HSE06 predicts that the manganese bismuth oxide MnBi₂O₆ [P3̄1m] (remark: not the ground state) has a total spin moment of 3.15 μB/formula unit.
PBE gives NiPt [P-3m1] (remark: other calculations of this phase find no net moment) a total magnetic moment of 1.00 μB per formula unit.
LDA+U predicts that the cesium chromium oxide Cs₃CrO₈ [I4̄2m] (remark: another spin order may be lower) has a total magnetic moment of 1.00 μB/formula unit.
r2SCAN predicts that PrMo₂Si₂C [P4/mmm] (remark: 4f moments left out) has a total magnetic moment per formula unit of 0.00 μB.
PBE gives the hafnium cobalt nickel phosphide Hf₆Co₈Ni₈P₇ [Fm3̄m] a magnetic moment per formula unit of 0.00 μB.
r2SCAN predicts that the chromium iron ruthenium germanide CrFeRuGe [F4̄3m] has a total magnetic moment per formula unit of 0.00 μB.
r2SCAN gives the titanium vanadium sulfide TiV₂S₄ [C2/m] a net moment of 0.00 μB/formula unit.
r²SCAN+rVV10 predicts that LiCaC₂N [Pnma] has a total magnetic moment per formula unit of 0.00 μB.
r2SCAN gives intermetallic Y₂Ni₂Ga [Immm] a net magnetisation of 0.00 μB per formula unit.
r2SCAN gives the bismuth iridium cobalt oxide Bi₂IrCoO₆ [P4mm] (remark: another spin order may be lower) a magnetic moment of 3.75 μB per formula unit.
r²SCAN+rVV10 gives the rubidium yttrium sulfide RbYS₂ [P3̄m1] a total magnetic moment of 0.00 μB/formula unit.
r2SCAN gives intermetallic Er₂NiCu [Amm2] (remark: 4f moments left out) a total spin moment of 0.00 μB per formula unit.
PBEsol gives intermetallic Cu₂Co₃Ni₃ [P4mm] (remark: another spin order may be lower) a magnetic moment of 6.47 μB/formula unit.
r²SCANh predicts that Cu6Te3S [R3c] has a magnetic moment of 0.00 μB per formula unit.
AM05 predicts that BaNi2Sn2O7 [I4/mmm] (remark: not the ground state) has a magnetic moment per formula unit of 3.68 μB.
r²SCAN+U gives Sr₃FeSbO₇ [I4mm] a net magnetic moment of 0.00 μB per formula unit.
r²SCAN+U predicts that the rubidium lithium titanium fluoride Rb₂LiTiF₆ [Immm] has a total magnetic moment per formula unit of 1.0 μB.
r2SCAN gives the platinum scandium tungsten oxide Pt₁₅Sc₁₆WO₅₆ [R3̄m] a net moment per formula unit of 0.00 μB.
r2SCAN predicts that intermetallic MnFePtNi [P3m1] (remark: another spin order may be lower) has a total magnetic moment per formula unit of 7.26 μB.
r2SCAN predicts that intermetallic Ag₄In [I4/m] has a magnetic moment per formula unit of 0.00 μB.
HSE06 gives the strontium chromium nickel fluoride SrCr₂NiF₈ [Cmmm] (remark: another spin order may be lower) a magnetic moment of 9.92 μB per formula unit.
r2SCAN predicts that TaRh3Ge3 [Cmcm] has a net moment of 0.00 μB/formula unit.
HSE06 predicts that neodymium oxybromide [P4/nmm] (remark: other calculations of this phase find no net moment) has a magnetic moment of 3.0 μB per formula unit.
PBE gives manganese selenate [Cmcm] a magnetic moment of 0.00 μB per formula unit.